Computed values

compound  symmetry  case  functional  result
YHPo  P-6m2  temperature: 300, bands: hse06, carriers: holes, doping: 19  perturbation theory (r²SCAN)  electronic permittivity, as AMSET was given it 10.8
LiCuIn2S4  I-4  -  perturbation theory (r²SCAN)  electronic permittivity, as AMSET was given it 6.3
AgErTe2  P-42_1m  -  perturbation theory (PBEsol)  electronic permittivity, as AMSET was given it 12.3
GaPN2  Cc  -  perturbation theory (r²SCAN)  electronic permittivity, as AMSET was given it 5.0
InGeSbO6  P4_2nm  temperature: 300, bands: hse06, carriers: holes, doping: 19  perturbation theory (r²SCAN)  electronic permittivity, as AMSET was given it 4.2
ZnBe4Se5  Imm2  temperature: 300, bands: hse06, carriers: holes, doping: 19  perturbation theory (r²SCAN)  electronic permittivity, as AMSET was given it 5.7
Cd3ZnTe4  I-42m  temperature: 300, bands: hse06, carriers: electrons, doping: 19  perturbation theory (r²SCAN)  electronic permittivity, as AMSET was given it 7.6
CaCd2Sb2  P-3m1  -  r2SCAN  electronic permittivity, as AMSET was given it 13.3; holes' deformation potential 2.2 eV; share of polar phonons in the pure crystal's scattering of holes at 600 K 92 %; conductivity with 10¹⁹ holes per cm³ at 600 K by AMSET 159 S/cm